First-principles data

r²SCAN shifted to the HSE06 gap + spin-orbit coupling predicts that Pb2Cu(OH)2Cl3 (I41/acd) has a n$_{⊥c}$ (λ = 589 nm) of 2.12 and a refractive index at 589 nm for light polarized along c of 2.13.

r²SCAN+U shifted to the HSE06 gap predicts that FeIn2SnO6 (P1) has an index of refraction at 589 nm almost perpendicular to the ab-plane of 2.09, a principal refractive index at 589 nm (13° from a) of 2.14 and a n(589 nm) at 42° from the b axis of 2.14.

r²SCAN shifted to the HSE06 gap predicts that Sr2NpHfO6 (C2/m) has an index of refraction along b at a wavelength of 589 nm of 1.97, a principal refractive index at 589 nm (16° from a) of 1.97 and a refractive index at 589 nm at 19° to the c axis of 1.99.

r²SCAN shifted to the HSE06 gap predicts that LaDy3S6 (P21/m) has a refractive index n along [100] at λ = 589 nm of 2.64, an index of refraction along b at a wavelength of 589 nm of 2.66 and an index of refraction at 589 nm for light polarized perpendicular to the ab-plane of 2.67.

r²SCAN shifted to the HSE06 gap predicts that EuBaCl$_{2}$F$_{2}$ (P4mm) has a n$_{⊥c}$ (λ = 589 nm) of 1.73 and a refractive index at 589 nm for light polarized along c of 1.71.

r²SCAN shifted to the HSE06 gap predicts that GdTb(PO4)2 (I-4m2) has a n$_{⊥c}$ (λ = 589 nm) of 1.68 and a refractive index at 589 nm for light polarized along c of 1.75.

r²SCAN shifted to the HSE06 gap gives CsAgN$_{2}$O$_{6}$ (C2/m) an index of refraction along b at a wavelength of 589 nm of 1.63, an index of refraction at 589 nm for light polarized perpendicular to the ab-plane of 1.65 and a refractive index n along [100] at λ = 589 nm of 1.78.

r²SCAN+rVV10 shifted to the HSE06 gap predicts that Rb2LiSb (Cmcm, No. 63) has a refractive index n along [100] at λ = 589 nm of 3.09, an index of refraction along b at a wavelength of 589 nm of 3.16 and a refractive index at 589 nm for light polarized along c of 3.18.